| Compound | Symmetry | Method | Remark | Magnetic moment [μB per formula unit] |
|---|---|---|---|---|
| AgF10V3 | Fdd2 | PBE+U | another spin order may be lower | 6.01 |
| LiZrPdAl | F-43m | r2SCAN+rVV10 | - | 0.00 |